Ho2OsGe2 (C2/m, monoclinic) was studied in DFT-r2SCAN, where its relative increase in electrical resistivity with temperature at room temperature equals 0.35 % per K, its ρ(77 K) equals 29 μΩ·cm, its 8 nm wire resistivity at room temperature along the best of three axes equals 180 μΩ·cm, its current-weighted MFP at room temperature equals 3.5 nm, its transport relaxation time τtr (Drude model, 300 K) equals 9.1 fs and its electronic part of the thermal conductivity at room temperature derived from the electrical resistivity via the W–F law equals 4.8 W/(m K).
Within PBEsol with spin–orbit coupling, Ca2Ir2Cu (Immm) is found to have a relative increase in electrical resistivity with temperature at room temperature of 0.35 % per K, a ρ(77 K) of 2.7 μΩ·cm, a 8 nm wire resistivity at room temperature along the best of three axes of 9.5 μΩ·cm, a current-weighted MFP at room temperature of 12 nm, a transport relaxation time τtr (Drude model, 300 K) of 20 fs and an electronic part of the thermal conductivity at room temperature derived from the electrical resistivity via the W–F law of 51 W/(m K).
Within PBEsol with spin–orbit coupling, MgPdSn (F-43m) is found to have a relative increase in electrical resistivity with temperature at room temperature of 0.35 % per K, a ρ(77 K) of 1.2 μΩ·cm, a 8 nm wire resistivity at room temperature along the best of three axes of 17 μΩ·cm, a current-weighted MFP at room temperature of 15 nm, a transport relaxation time τtr (Drude model, 300 K) of 14 fs and an electronic part of the thermal conductivity at room temperature derived from the electrical resistivity via the W–F law of 110 W/(m K).
ScZr3Sn2C2 (P3m1, trigonal) was studied in PBEsol with spin–orbit coupling, where its relative increase in electrical resistivity with temperature at room temperature equals 0.39 % per K, its ρ(77 K) equals 2.9 μΩ·cm, its 8 nm wire resistivity at room temperature along the best of three axes equals 26 μΩ·cm, its current-weighted MFP at room temperature equals 8.6 nm, its transport relaxation time τtr (Drude model, 300 K) equals 15 fs and its electronic part of the thermal conductivity at room temperature derived from the electrical resistivity via the W–F law equals 35 W/(m K).
LaMg2AuSn (I4mm) was studied in PBEsol with spin–orbit coupling, where its relative increase in electrical resistivity with temperature at room temperature equals 0.35 % per K, its ρ(77 K) equals 6.9 μΩ·cm, its 8 nm wire resistivity at room temperature along the best of three axes equals 39 μΩ·cm, its current-weighted MFP at room temperature equals 7.7 nm, its transport relaxation time τtr (Drude model, 300 K) equals 14 fs and its electronic part of the thermal conductivity at room temperature derived from the electrical resistivity via the W–F law equals 22 W/(m K).
Within DFT-r2SCAN, Sc2O (I41/amd) is found to have a relative increase in electrical resistivity with temperature at room temperature of 0.41 % per K, a ρ(77 K) of 4.8 μΩ·cm, a 8 nm wire resistivity at room temperature along the best of three axes of 56 μΩ·cm, a current-weighted MFP at room temperature of 5.2 nm, a transport relaxation time τtr (Drude model, 300 K) of 14 fs and an electronic part of the thermal conductivity at room temperature derived from the electrical resistivity via the W–F law of 14 W/(m K).
NiCuZn2 (P4/mmm, tetragonal) was studied in DFT-r2SCAN, where its relative increase in electrical resistivity with temperature at room temperature equals 0.36 % per K, its ρ(77 K) equals 0.83 μΩ·cm, its 8 nm wire resistivity at room temperature along the best of three axes equals 13 μΩ·cm, its current-weighted MFP at room temperature equals 18 nm, its transport relaxation time τtr (Drude model, 300 K) equals 18 fs and its electronic part of the thermal conductivity at room temperature derived from the electrical resistivity via the W–F law equals 140 W/(m K).
Sc4SeS3 (P63/mmc, hexagonal) was studied in DFT-r2SCAN, where its relative increase in electrical resistivity with temperature at room temperature equals 0.37 % per K, its ρ(77 K) equals 7.5 μΩ·cm, its 8 nm wire resistivity at room temperature along the best of three axes equals 63 μΩ·cm, its current-weighted MFP at room temperature equals 4.4 nm, its transport relaxation time τtr (Drude model, 300 K) equals 10 fs and its electronic part of the thermal conductivity at room temperature derived from the electrical resistivity via the W–F law equals 13 W/(m K).
Within DFT-r2SCAN, Zr2AlC (R-3m) is found to have a relative increase in electrical resistivity with temperature at room temperature of 0.38 % per K, a ρ(77 K) of 3.8 μΩ·cm, a 8 nm wire resistivity at room temperature along the best of three axes of 29 μΩ·cm, a current-weighted MFP at room temperature of 8.4 nm, a transport relaxation time τtr (Drude model, 300 K) of 13 fs and an electronic part of the thermal conductivity at room temperature derived from the electrical resistivity via the W–F law of 30 W/(m K).
Within DFT-r2SCAN, Sc4RuPd3 (P4/mmm, tetragonal) is found to have a relative increase in electrical resistivity with temperature at room temperature of 0.35 % per K, a ρ(77 K) of 1.9 μΩ·cm, a 8 nm wire resistivity at room temperature along the best of three axes of 13 μΩ·cm, a current-weighted MFP at room temperature of 12 nm, a transport relaxation time τtr (Drude model, 300 K) of 17 fs and an electronic part of the thermal conductivity at room temperature derived from the electrical resistivity via the W–F law of 74 W/(m K).
Within DFT-r2SCAN, Y2Rh2CuSi3 (Amm2, orthorhombic) is found to have a relative increase in electrical resistivity with temperature at room temperature of 0.38 % per K, a ρ(77 K) of 3.2 μΩ·cm, a 8 nm wire resistivity at room temperature along the best of three axes of 37 μΩ·cm, a current-weighted MFP at room temperature of 7.9 nm, a transport relaxation time τtr (Drude model, 300 K) of 13 fs and an electronic part of the thermal conductivity at room temperature derived from the electrical resistivity via the W–F law of 30 W/(m K).
Cu7Ag (Pmmm, orthorhombic) was studied in DFT-r2SCAN, where its relative increase in electrical resistivity with temperature at room temperature equals 0.36 % per K, its ρ(77 K) equals 0.32 μΩ·cm, its 8 nm wire resistivity at room temperature along the best of three axes equals 8.5 μΩ·cm, its current-weighted MFP at room temperature equals 37 nm, its transport relaxation time τtr (Drude model, 300 K) equals 32 fs and its electronic part of the thermal conductivity at room temperature derived from the electrical resistivity via the W–F law equals 350 W/(m K).
Within DFT-r2SCAN, Y2VRu3 (P63/mmc) is found to have a relative increase in electrical resistivity with temperature at room temperature of 0.35 % per K, a ρ(77 K) of 18 μΩ·cm, a 8 nm wire resistivity at room temperature along the best of three axes of 120 μΩ·cm, a current-weighted MFP at room temperature of 3.3 nm, a transport relaxation time τtr (Drude model, 300 K) of 6.9 fs and an electronic part of the thermal conductivity at room temperature derived from the electrical resistivity via the W–F law of 7.3 W/(m K).
Ag3SnTe4 (I-42m) was studied in PBEsol with spin–orbit coupling, where its relative increase in electrical resistivity with temperature at room temperature equals 0.34 % per K, its ρ(77 K) equals 14 μΩ·cm, its 8 nm wire resistivity at room temperature along the best of three axes equals 88 μΩ·cm, its current-weighted MFP at room temperature equals 5.9 nm, its transport relaxation time τtr (Drude model, 300 K) equals 12 fs and its electronic part of the thermal conductivity at room temperature derived from the electrical resistivity via the W–F law equals 12 W/(m K).
Within DFT-r2SCAN, LuNi4Cd (F-43m, cubic) is found to have a relative increase in electrical resistivity with temperature at room temperature of 0.37 % per K, a ρ(77 K) of 1.6 μΩ·cm, a 8 nm wire resistivity at room temperature along the best of three axes of 29 μΩ·cm, a current-weighted MFP at room temperature of 11 nm, a transport relaxation time τtr (Drude model, 300 K) of 29 fs and an electronic part of the thermal conductivity at room temperature derived from the electrical resistivity via the W–F law of 64 W/(m K).
HfTi7N8 (Fm-3m) was studied in DFT-r2SCAN, where its relative increase in electrical resistivity with temperature at room temperature equals 0.42 % per K, its ρ(77 K) equals 1.9 μΩ·cm, its 8 nm wire resistivity at room temperature along the best of three axes equals 27 μΩ·cm, its current-weighted MFP at room temperature equals 3.3 nm, its transport relaxation time τtr (Drude model, 300 K) equals 4.6 fs and its electronic part of the thermal conductivity at room temperature derived from the electrical resistivity via the W–F law equals 34 W/(m K).
Within PBEsol with spin–orbit coupling, Sc2MgIr4Ga (P4/mmm, tetragonal) is found to have a relative increase in electrical resistivity with temperature at room temperature of 0.36 % per K, a ρ(77 K) of 1.4 μΩ·cm, a 8 nm wire resistivity at room temperature along the best of three axes of 24 μΩ·cm, a current-weighted MFP at room temperature of 20 nm, a transport relaxation time τtr (Drude model, 300 K) of 28 fs and an electronic part of the thermal conductivity at room temperature derived from the electrical resistivity via the W–F law of 88 W/(m K).
Nb3AsTe3 (P63/m, hexagonal) was studied in PBEsol with spin–orbit coupling, where its relative increase in electrical resistivity with temperature at room temperature equals 0.36 % per K, its ρ(77 K) equals 15 μΩ·cm, its 8 nm wire resistivity at room temperature along the best of three axes equals 79 μΩ·cm, its current-weighted MFP at room temperature equals 5.9 nm, its transport relaxation time τtr (Drude model, 300 K) equals 18 fs and its electronic part of the thermal conductivity at room temperature derived from the electrical resistivity via the W–F law equals 7.7 W/(m K).